{"compound": "SrZrIr2Al", "space_group": "I-4m2, tetragonal", "method": "r²SCAN", "states at Fermi level with spin-orbit coupling [per eV per atom]": 0.52}
{"compound": "Ta2WSe2S4", "space_group": "P3m1, trigonal", "method": "r2SCAN+rVV10", "states at Fermi level with spin-orbit coupling [per eV per atom]": 0.45}
{"compound": "BaSn6Bi2", "space_group": "C2/m, monoclinic", "method": "r2SCAN+rVV10", "states at Fermi level with spin-orbit coupling [per eV per atom]": 0.30}
{"compound": "Hf2Co3", "space_group": "Cmce, orthorhombic", "method": "r²SCAN", "states at Fermi level with spin-orbit coupling [per eV per atom]": 0.75, "cohesive energy with spin-orbit coupling [eV/atom]": 5.41}
{"compound": "IrAg2Ga8", "space_group": "C2/m, monoclinic", "method": "r²SCAN", "states at Fermi level with spin-orbit coupling [per eV per atom]": 0.24}
{"compound": "Pt12Ga3Si", "space_group": "P4/mmm, tetragonal", "method": "r²SCAN", "states at Fermi level with spin-orbit coupling [per eV per atom]": 0.45}
{"compound": "La2Pt4ZnAl3", "space_group": "P-4m2, tetragonal", "method": "r²SCAN", "states at Fermi level with spin-orbit coupling [per eV per atom]": 0.70, "cohesive energy with spin-orbit coupling [eV/atom]": 5.15}
{"compound": "V3CSb", "space_group": "Cmcm", "method": "r²SCAN", "states at Fermi level with spin-orbit coupling [per eV per atom]": 0.61}
{"compound": "TaNb4W3", "space_group": "Pmna, orthorhombic", "method": "r²SCAN", "states at Fermi level with spin-orbit coupling [per eV per atom]": 0.91, "cohesive energy with spin-orbit coupling [eV/atom]": 6.99}
{"compound": "Mn2NiSb6", "space_group": "P-31m, trigonal", "method": "r²SCAN", "states at Fermi level with spin-orbit coupling [per eV per atom]": 0.42}
{"compound": "LaInSnGe", "space_group": "Pmmm", "method": "r²SCAN", "states at Fermi level with spin-orbit coupling [per eV per atom]": 0.47}
{"compound": "HfCoAs", "space_group": "Pnma", "method": "r²SCAN", "states at Fermi level with spin-orbit coupling [per eV per atom]": 0.10}